First-principles data

At the r2SCAN+rVV10 level, SrCdSe$_{2}$ in R3m, No. 160 shows a ρ$_{calc}$ of 4.34 g/cc, an energy above the convex hull of competing phases of 269 meV atom⁻¹ and a crystal binding energy relative to isolated atoms of 3.46 eV atom⁻¹.

At the r2SCAN+U+rVV10 level, Cs2LiMoCl6 in R-3 shows an E$_{f}$ of -1.88 eV atom⁻¹.